AgYBaSe₃ in Cmcm, Ba vacancy by r2SCAN+rVV10 with HSE06 band edges (remark: further charges may be stable) => (-2/-1) thermodynamic transition level above the valence band edge 0.19 eV, (-2/-1) thermodynamic transition level below the conduction band edge 1.88 eV
PdIrCa₂N in P4/mmm by r2SCAN meta-GGA => energy width ΔE of the hyperbolic window 0.00 eV, ⟨ε2^inter⟩ (800–2500 nm) 33
AlCo₃O₆ in C2/m by r2SCAN+U => number of electrons in occupied 3d states per Co atom 7.0, centroid of the occupied Co 3d PDOS (EF = 0) -3.46 eV, number of electrons in occupied 3p states per Al atom 0.6, centroid of the occupied Al 3p PDOS (EF = 0) -5.11 eV, number of electrons in occupied 2p states per O atom 5.1, centroid of the occupied O 2p PDOS (EF = 0) -3.82 eV
Ni (111)/anti-CdI2-structured Ta₂C (011̄1) interface by r2SCAN+rVV10 => interface distance d_int 2.01 angstrom
cubic In₂O₃, vacancy–Si complex (V_O–Si_In) by r2SCAN meta-GGA => complex binding energy (Si_In⁺¹ + V_O⁺² -> (Si_In-V_O)⁺³, > 0 is attractive) 0.45 eV
Mn₄Cu₃SrO₁₂ in Im3̄ by HSE06 hybrid DFT (remark: the magnetic order is undecided) => net magnetic moment μ 0.45 Bohr magnetons per atom
VAg₃S₄ in C2/c by r2SCAN meta-GGA => zz component of the V electric-field-gradient tensor in its principal axis system -1.73 ×10²¹ V/m², (Vxx − Vyy)/Vzz at the V site 0.31, abs(CQ) for V 2.17 MHz, highest ν_NQR(V) 0.461 MHz
Sn₂GeF₈ in C2/m by r2SCAN+rVV10 => volume per atom 15.6 Å³/atom
Be₂SiC₂ in P6₃cm, (112̄0)-oriented surface by r2SCAN meta-GGA => surface ionization potential (IP) 5.01 eV
CuBaF₄ in Cmc2₁ by r2SCAN meta-GGA => net magnetic moment μ 0.00 Bohr magnetons per atom
Zr₂Al₄C₅ in C2/m, Li incorporated on the Al sublattice (site 2 of 2), site fraction 1/12 by HSE06 hybrid DFT => substitution energy 3.36 eV
MnV2N3 in Amm2 by DFT (PBEsol) => net magnetic moment μ 0.00 Bohr magnetons per atom
PuRhAgO₆ in C2/c by r2SCAN meta-GGA => Ag 4d PDOS at EF (states/eV/Ag atom) 0.62, Rh 4d PDOS at EF (states/eV/Rh atom) 0.60, Pu 6d PDOS at EF (states/eV/Pu atom) 0.016, Pu 5f PDOS at EF (states/eV/Pu atom) 0.52, O 2p PDOS at EF (states/eV/O atom) 0.19
MgK₃H₅ in I4/mcm by r2SCAN meta-GGA => density-of-states mass of conduction electrons 2.1 m_e, effective density of states in the conduction band at 300 K 7.5e+19 per cm³, gap to the next-higher conduction band 0.03 eV, effective hole mass 3.5 m_e, mh* (DOS) 3.2 m_e, effective DOS Nv (T = 300 K) 1.4e+20 per cm³
AlCa₂SbO₆ in P2₁/c, absolute temperature 600 K by r2SCAN meta-GGA => third-order force as a percentage of the second-order force for classical thermal displacements 19, 100 × τ_4ph⁻¹/τ_total⁻¹ for heat-carrying modes 12, 100 × κC/(κP + κC) 21
GaFe₂La₂ in Immm by r2SCAN meta-GGA => DOS at the Fermi level 0.72 per eV per atom
Tm₂TbTl₃Se₆ in C2/m by r2SCAN+rVV10 => valence-band separation Ev1 − Ev2 1.00 eV
FeMn in Cmmm, (010) plane strained biaxially by -2.4% by MEAM (force field) => volume per atom 11.9 Å³/atom
SnP₂Se₆ in R3 by r2SCAN+rVV10 and r2SCAN (remark: signs depend on the cell's orientation) => piezoelectric stress constant (e11) 0.03 C/m², piezoelectric stress constant (e14) -0.11 C/m², piezoelectric stress constant (e15) 0.03 C/m², piezoelectric stress constant (e22) -0.09 C/m², piezoelectric stress constant (e31) 0.00 C/m², piezoelectric stress constant (e33) 0.02 C/m²
ZrRu4Ga3 in R-3m by r2SCAN meta-GGA => ε2^inter(0.5 eV) 62, ε2^inter(0.75 eV) 26, ε2^inter(1 eV) 17, ε2^inter(1.25 eV) 13, ε2^inter(1.5 eV) 16, ε2^inter(2 eV) 17
C₂H₄CdN₈O₂ in P1̄ by r2SCAN+rVV10 shifted to the HSE06 gap => static index of refraction (electronic only) 1.77, ε∞ 3.14, n(589 nm) 1.80, long-wavelength Δn 0.384, birefringence Δn at 589 nm 0.417, Abbe's number 34
Si (110) covered by KMgH₃ (110), coincidence cell 2 by r2SCAN+rVV10 with HSE06 band edges => valence band offset Ev(film) − Ev(substrate) -2.62 eV, conduction band offset Ec(film) − Ec(substrate) -0.121 eV
SrSiF₆ in R3̄ by HSEsol => net magnetic moment μ 0.00 Bohr magnetons per atom
V₄CaO₉ in P4/n, absolute temperature 300 K by r2SCAN+U => grain-interior phonon thermal conductivity parallel to a at 100 nm grain size 6.6 W m⁻¹ K⁻¹, b-axis κph within one 100 nm crystallite 6.6 W m⁻¹ K⁻¹, single-grain lattice thermal conductivity κl (c axis, 100 nm grain) 3.0 W m⁻¹ K⁻¹